Simulation summary

monoclinic GeSi3 in Cm, No. 8 by PBEsol → conventional cell volume 495.5 Å³, number of formula units Z 6
tetragonal BaCdSbF in P4/nmm, No. 129 by r2SCAN+rVV10 → cell volume V (8 atoms) 204.0 Å³
monoclinic C3BrN in P2_1/m, No. 11 by BEEF-vdW → conventional cell volume (10 atoms) 221.4 Å³
Re2GaC in R3m by r2SCAN → cell volume (hexagonal axes) 148.7 Å³, number of formula units Z 3
BaAgSbO4 in P-42c by SevenNet-0+D3(BJ) (machine-learned potential) → volume of the unit cell (Z = 2) 328.8 Å³, volume per atom 23.49 Å³
tetragonal cesium calcium tin chloride Cs3CaSnCl7 in I4mm, No. 107 by r2SCAN+rVV10 → volume of the conventional unit cell (Z = 2) 825.1 Å³, volume per atom 34.38 Å³
tetragonal scandium niobium silicide ScNb2Si2 in P4/mbm, No. 127 by LDA → volume of the conventional unit cell (10 atoms) 159.1 Å³
monoclinic Bi6Se2S4Te3 in Cm, No. 8 by HSE06+D3 → unit cell volume 893.9 Å³, number of formula units Z 2
rhombohedral chromic sulfate in R-3, No. 148 by r2SCAN0 → unit-cell volume (hexagonal axes) 1255 Å³, number of atoms in the cell 102
trigonal intermetallic WNbMo4 in P-3m1, No. 164 by HISS → cell volume (6 atoms) 94.54 Å³
tetragonal lithium metathioborate in I-42d, No. 122 by rMS-RPBEl → cell volume (Z = 4) 241.5 Å³, volume per atom 15.10 Å³
chalcopyrite lithium indium sulfide by PET-OMat-S (machine-learned potential) → volume of the unit cell (Z = 4) 373.3 Å³
orthorhombic magnesium iron iridium germanide Mg2FeIrGe2 in Ibam, No. 72 by r2SCAN → unit cell volume 399.6 Å³, number of formula units Z 4
Ti2NbSi3 in P-6m2 by PBEsol → unit cell volume (Z = 1) 89.88 Å³
orthorhombic rubidium niobium molybdenum oxide RbNbMoO6 in Ima2, No. 46 by r2SCAN → volume of the unit cell (36 atoms) 564.1 Å³, volume per atom 15.67 Å³
cubic boron arsenide by r2SCAN+D4 → volume of the conventional unit cell 108.3 Å³, number of formula units Z 4
HfPtGa in F-43m by r2SCAN → unit cell volume 235.4 Å³, number of formula units Z 4
triclinic Y2Cu2Sn2Se5S in P1, No. 1 by SevenNet-l3i5 (machine-learned potential) → unit cell volume (12 atoms) 291.9 Å³
orthorhombic sodium palladium neptunium selenide NaPdNp2Se4 in Cmcm, No. 63 by r2SCAN → unit cell volume 821.8 Å³, number of formula units Z 4
orthorhombic palladium boride Pd2B in Pnnm, No. 58 by r2SCAN → volume of the conventional unit cell 76.42 Å³, number of atoms in the cell 6
zircon-type yttrium chromate(V) by rVV10 → unit cell volume 324.0 Å³, number of atoms in the cell 24, volume per atom 13.50 Å³
tetragonal intermetallic Sc5OsPd4 in P4/mmm, No. 123 by AM05 → volume of the unit cell (10 atoms) 171.5 Å³
tetragonal intermetallic WPtAu in P4/nmm, No. 129 by PET-OMat-S (machine-learned potential) → unit-cell volume 98.86 Å³, number of atoms in the cell 6, volume per atom 16.48 Å³
hexagonal intermetallic WMo2Ru3 in P-6m2, No. 187 by PET-OMat-S (machine-learned potential) → volume of the unit cell (Z = 1) 89.07 Å³, volume per atom 14.85 Å³
cubic intermetallic YAu2Al in Fm-3m, No. 225 by TM → cell volume V (Z = 4) 307.3 Å³, volume per atom 19.20 Å³
orthorhombic niobium tungsten oxide NbWO5 in Amm2, No. 38 by SevenNet-0 (machine-learned potential) → volume of the unit cell (14 atoms) 199.9 Å³, volume per atom 14.28 Å³
Mo2TaVC4 in R-3m by SG4 → unit cell volume (hexagonal axes, Z = 3) 240.0 Å³
monoclinic lead tin oxide PbSn2O3 in P2_1/m, No. 11 by PBEsol → volume of the unit cell 218.4 Å³, number of atoms in the cell 12
La4SnPbGe4 in P4/m by PET-MAD-S 1.6 (machine-learned potential) → unit cell volume 267.1 Å³, number of formula units Z 1
ZnHgSSe in Cc by Stillinger-Weber (force field) → volume of the unit cell 382.4 Å³, number of atoms in the cell 16
cubic V6SbP in F4_132, No. 210 by r2SCAN → volume of the conventional unit cell 862.1 Å³, number of formula units Z 8
cubic gallium zirconium nitride GaZr3N4 in Pm-3m, No. 221 by r2SCAN+rVV10 → unit cell volume (Z = 1) 94.16 Å³, volume per atom 11.77 Å³